First-principles data

Within r²SCAN, LaScZn2Al2 [P-3m1, no. 164] is found to have a bare Drude plasma energy of 3.85 eV, a minimum Drude plasma frequency over polarization directions of 2.39 eV, a lowest plasmon energy of 13.09 eV, a percentage of solar radiation absorbed by an opaque slab of 46 %, a visible transmittance T_vis at a film thickness of 10 nm of 26 % and a spectral extent of optical hyperbolicity of 0.00 eV. Within r²SCAN, Sc4CO3 [Pm-3m, no. 221] is found to have a bare Drude plasma energy of 5.03 eV, a lowest plasmon energy of 2.20 eV, a width of the transparent window on the high-energy side of the plasmon of 0.00 eV, a −ε′/ε″ (633 nm) of 1.4, a percentage of solar radiation absorbed by an opaque slab of 42 % and a visible transmittance T_vis at a film thickness of 10 nm of 76 %. YPd6Au5 [Cmmm, no. 65] was studied in r²SCAN, where its bare Drude plasma energy equals 4.44 eV, its minimum Drude plasma frequency over polarization directions equals 4.37 eV, its −ε′/ε″ (633 nm) equals 0.09, its percentage of solar radiation absorbed by an opaque slab equals 40 %, its visible transmittance T_vis at a film thickness of 10 nm equals 25 % and its spectral extent of optical hyperbolicity equals 0.00 eV. ThPa2Fe [Cmcm] was studied in r²SCAN, where its bare Drude plasma energy equals 4.73 eV, its minimum Drude plasma frequency over polarization directions equals 3.70 eV, its lowest plasmon energy equals 13.89 eV, its −ε′/ε″ (633 nm) equals 0.25, its percentage of solar radiation absorbed by an opaque slab equals 29 % and its visible transmittance T_vis at a film thickness of 10 nm equals 12 %. NbVCrRu [P4mm, no. 99] was studied in r²SCAN, where its bare Drude plasma energy equals 4.22 eV, its minimum Drude plasma frequency over polarization directions equals 3.69 eV, its lowest plasmon energy equals 10.87 eV, its percentage of solar radiation absorbed by an opaque slab equals 38 %, its visible transmittance T_vis at a film thickness of 10 nm equals 12 % and its spectral extent of optical hyperbolicity equals 0.00 eV. Within r²SCAN, PrSi2 [I41/amd, no. 141] is found to have a bare Drude plasma energy of 5.53 eV, a minimum Drude plasma frequency over polarization directions of 5.29 eV, a lowest plasmon energy of 15.07 eV, a −ε′/ε″ (633 nm) of 0.31, a percentage of solar radiation absorbed by an opaque slab of 35 % and a visible transmittance T_vis at a film thickness of 10 nm of 24 %. Sc4OsCd3 [P4/mmm] was studied in r²SCAN, where its bare Drude plasma energy equals 4.24 eV, its minimum Drude plasma frequency over polarization directions equals 4.18 eV, its lowest plasmon energy equals 12.54 eV, its percentage of solar radiation absorbed by an opaque slab equals 48 %, its visible transmittance T_vis at a film thickness of 10 nm equals 28 % and its spectral extent of optical hyperbolicity equals 0.00 eV. NiRh2Zn4 [I4/mmm, no. 139] was studied in r²SCAN, where its bare Drude plasma energy equals 4.14 eV, its minimum Drude plasma frequency over polarization directions equals 3.54 eV, its lowest plasmon energy equals 13.44 eV, its −ε′/ε″ (633 nm) equals 0.38, its percentage of solar radiation absorbed by an opaque slab equals 40 % and its visible transmittance T_vis at a film thickness of 10 nm equals 26 %. Ta2Ni4Zn3 [P-3m1, no. 164] was studied in r²SCAN, where its bare Drude plasma energy equals 3.53 eV, its minimum Drude plasma frequency over polarization directions equals 3.46 eV, its lowest plasmon energy equals 16.08 eV, its percentage of solar radiation absorbed by an opaque slab equals 46 %, its visible transmittance T_vis at a film thickness of 10 nm equals 20 % and its spectral extent of optical hyperbolicity equals 0.00 eV. Within r²SCAN, Sc4MgPd5 [P4/mmm, no. 123] is found to have a bare Drude plasma energy of 5.71 eV, a minimum Drude plasma frequency over polarization directions of 5.19 eV, a lowest plasmon energy of 10.77 eV, a −ε′/ε″ (633 nm) of 1.0, a percentage of solar radiation absorbed by an opaque slab of 35 % and a visible transmittance T_vis at a film thickness of 10 nm of 53 %. V4GeC2Sb [P-6m2] was studied in r²SCAN, where its bare Drude plasma energy equals 3.74 eV, its minimum Drude plasma frequency over polarization directions equals 3.31 eV, its lowest plasmon energy equals 17.57 eV, its −ε′/ε″ (633 nm) equals 0.11, its percentage of solar radiation absorbed by an opaque slab equals 41 % and its visible transmittance T_vis at a film thickness of 10 nm equals 28 %. Within r²SCAN, Sr4Pd3Cu [Pmm2, no. 25] is found to have a bare Drude plasma energy of 3.47 eV, a minimum Drude plasma frequency over polarization directions of 3.06 eV, a lowest plasmon energy of 6.46 eV, a −ε′/ε″ (633 nm) of 0.13, a percentage of solar radiation absorbed by an opaque slab of 49 % and a visible transmittance T_vis at a film thickness of 10 nm of 40 %. Rb2PaW3O12 [R-3m, no. 166] was studied in r²SCAN, where its bare Drude plasma energy equals 1.85 eV, its minimum Drude plasma frequency over polarization directions equals 1.73 eV, its lowest plasmon energy equals 0.98 eV, its width of the transparent window on the high-energy side of the plasmon equals 2.55 eV, its percentage of solar radiation absorbed by an opaque slab equals 82 % and its visible transmittance T_vis at a film thickness of 10 nm equals 95 %. Within r²SCAN, Pd3Au4Zn [C2/m, no. 12] is found to have a bare Drude plasma energy of 5.60 eV, a minimum Drude plasma frequency over polarization directions of 4.74 eV, a −ε′/ε″ (633 nm) of 0.68, a percentage of solar radiation absorbed by an opaque slab of 31 %, a visible transmittance T_vis at a film thickness of 10 nm of 28 % and a spectral extent of optical hyperbolicity of 0.00 eV. Within r²SCAN, La2ScPd3Ga4 [P-4m2, no. 115] is found to have a bare Drude plasma energy of 3.82 eV, a minimum Drude plasma frequency over polarization directions of 1.89 eV, a lowest plasmon energy of 13.08 eV, a −ε′/ε″ (633 nm) of 0.67, a percentage of solar radiation absorbed by an opaque slab of 37 % and a visible transmittance T_vis at a film thickness of 10 nm of 34 %. Within r²SCAN, YRh3Ga2 [P6/mmm, no. 191] is found to have a bare Drude plasma energy of 4.98 eV, a minimum Drude plasma frequency over polarization directions of 2.87 eV, a lowest plasmon energy of 13.47 eV, a −ε′/ε″ (633 nm) of 0.23, a percentage of solar radiation absorbed by an opaque slab of 36 % and a visible transmittance T_vis at a film thickness of 10 nm of 26 %. LiLa2Pt4Si3 [P-4m2] was studied in r²SCAN, where its bare Drude plasma energy equals 3.91 eV, its minimum Drude plasma frequency over polarization directions equals 2.42 eV, its lowest plasmon energy equals 15.40 eV, its −ε′/ε″ (633 nm) equals 0.07, its percentage of solar radiation absorbed by an opaque slab equals 45 % and its visible transmittance T_vis at a film thickness of 10 nm equals 38 %. Ti2VCo3 [P4/mmm, no. 123] was studied in r²SCAN, where its bare Drude plasma energy equals 3.66 eV, its minimum Drude plasma frequency over polarization directions equals 3.42 eV, its lowest plasmon energy equals 15.99 eV, its percentage of solar radiation absorbed by an opaque slab equals 47 %, its visible transmittance T_vis at a film thickness of 10 nm equals 18 % and its spectral extent of optical hyperbolicity equals 0.00 eV. Within r²SCAN, rock-salt ThN is found to have a bare Drude plasma energy of 6.67 eV, a lowest plasmon energy of 2.72 eV, an interband absorption onset energy of 1.28 eV, a width of the transparent window on the high-energy side of the plasmon of 0.00 eV, a −ε′/ε″ (633 nm) of 1.3 and a percentage of solar radiation absorbed by an opaque slab of 35 %. Within r²SCAN, Nb4Ru4Ir [I4/mmm, no. 139] is found to have a bare Drude plasma energy of 4.42 eV, a minimum Drude plasma frequency over polarization directions of 3.41 eV, a lowest plasmon energy of 10.34 eV, a percentage of solar radiation absorbed by an opaque slab of 36 %, a visible transmittance T_vis at a film thickness of 10 nm of 12 % and a spectral extent of optical hyperbolicity of 0.00 eV. Nb4GaC2As [P-6m2, no. 187] was studied in r²SCAN, where its bare Drude plasma energy equals 4.23 eV, its minimum Drude plasma frequency over polarization directions equals 2.34 eV, its lowest plasmon energy equals 21.24 eV, its percentage of solar radiation absorbed by an opaque slab equals 44 %, its visible transmittance T_vis at a film thickness of 10 nm equals 21 % and its spectral extent of optical hyperbolicity equals 0.06 eV. Zr5Ni4P4 [I4/m, no. 87] was studied in r²SCAN, where its bare Drude plasma energy equals 2.88 eV, its minimum Drude plasma frequency over polarization directions equals 2.53 eV, its lowest plasmon energy equals 19.57 eV, its percentage of solar radiation absorbed by an opaque slab equals 47 %, its visible transmittance T_vis at a film thickness of 10 nm equals 29 % and its spectral extent of optical hyperbolicity equals 0.00 eV. HfIr2Pt [P4/mmm, no. 123] was studied in r²SCAN, where its bare Drude plasma energy equals 5.47 eV, its minimum Drude plasma frequency over polarization directions equals 5.10 eV, its lowest plasmon energy equals 14.00 eV, its percentage of solar radiation absorbed by an opaque slab equals 45 %, its visible transmittance T_vis at a film thickness of 10 nm equals 26 % and its spectral extent of optical hyperbolicity equals 0.00 eV. Within r2SCAN+rVV10, BiPtTe [P213] is found to have a bare Drude plasma energy of 3.89 eV, a lowest plasmon energy of 17.90 eV, a percentage of solar radiation absorbed by an opaque slab of 45 %, a visible transmittance T_vis at a film thickness of 10 nm of 19 % and an absorptive part ε_2 of the interband dielectric function averaged from 800 to 2500 nm of 27.